Q: What does DFT-PBEsol give for Sn₂ZnCdO₆ [No. 146]?
A: The C13 is 91.19 GPa, the C33 is 179.2 GPa, the C44 is 26.28 GPa, the Hill-averaged Poisson ratio is 0.364, the longitudinal wave velocity of the polycrystalline aggregate is 5.433 km/s and the isotropic aggregate V_S is 2.510 km/s.

Q: What does DFT-r2SCAN give for GaCo₄Pt₄ [No. 139]?
A: The C13 is 182.1 GPa, the C33 is 260.5 GPa, the C44 is 116.6 GPa, the maximum local spin moment is 2.068 Bohr magnetons, the Hill-averaged Poisson ratio is 0.336 and the longitudinal wave velocity of the polycrystalline aggregate is 4.552 km/s.